Calculated properties

(100) SrRhSi3 surface (I4mm)
functional: r2SCAN
surface energy γ: 1.00 J/m^2

MnTiO4 (I41md)
functional: r2SCAN+U
shear elastic modulus: 120 GPa
elastic modulus (E): 308 GPa

Y2CBi (R-3m)
functional: r2SCAN
electronic DOS at the Fermi energy: 0.28 per eV per atom

Cd5SeS4 (R3m), sulfur-on-cadmium antisite (S_Cd), site 3a at 0 0 0.8
functional: r2SCAN+rVV10 with HSE06 band edges
remark: further charges may be stable
(+/0) donor level above the valence band: 0.38 eV
donor ionization energy (+/0): 1.33 eV
acceptor ionization energy (0/−): 1.33 eV
(0/−) acceptor level below the conduction band: 0.38 eV
(−/2−) double acceptor level above the valence band: 1.54 eV
(−/2−) double acceptor level below the conduction band: 0.18 eV

MgCd2WN4 (I-42m)
functional: PBEsol
me*: 0.53 m0

Sr4Bi2O (I4mm)
functional: r2SCAN+rVV10
volume per atom: 31.3 Å³ per atom

CsCl4F (C2/m)
functional: r2SCAN+rVV10
electron density-of-states effective mass: 8.1 m0
effective density of states for electrons at T = 300 K: 5.8e+20 per cm³
energy separation to the next conduction band: 1.56 eV
effective mass of holes: 4.1 m0
density of states effective mass of holes: 8.4 m0
NV (300 K): 6.1e+20 per cm³

beta-Ga2O3 (C2/m), interstitial N
functional: r2SCAN with HSE06 band edges
remark: further charges may be stable
zero-phonon transition energy for hole capture by the q = 0 defect: 2.13 eV
mean energy of the phonons coupled to hole capture by a centre of charge 0: 72 meV
lower-bound Huang-Rhys factor for capture of a hole by the defect with charge 0: 15.9
classical barrier for nonradiative hole capture in charge state 0: 0.22 eV
PL peak position for radiative hole capture by the 0 charge state: 0.99 eV
emission linewidth at 300 K for hole capture by the 0 charge state: 0.72 eV

Ca8W7TeO32 (P-4), neutral oxygen vacancy (V_O)
functional: r2SCAN
change in total cell magnetization due to one vacancy: 0.00 Bohr magnetons

(10-11) Mn2Fe7 surface (P-3m1)
functional: r2SCAN
vacuum work function: 3.75 eV

SrSn2Se3 (Immm)
functional: r2SCAN+rVV10
first-order pressure coefficient of the electronic gap: -59.4 meV/GPa
calculated hydrostatic deformation potential of the gap (dE_g/dlnV): 3.10 eV
calculated volume deformation potential of the minimum direct band gap: 2.78 eV
bulk modulus under hydrostatic loading: 52.1 GPa

Bi2(SO4)(TeO3)2 (C2/c), F on O's site, site 8f at 0.2 0.27 0.62, in the growth that favours it most
functional: r2SCAN with HSE06 band edges
remark: further charges may be stable
formation energy in the +1 charge state with the Fermi level at the valence band maximum: -1.92 eV
formation energy in the 0 charge state with the Fermi level at the valence band maximum: 1.24 eV
formation energy in the -1 charge state with the Fermi level at the valence band maximum: 4.17 eV